{"compound": "Zr3PtS", "space_group": "Cmcm", "method": "r²SCAN", "g(E_F) [per eV per atom]": 0.73}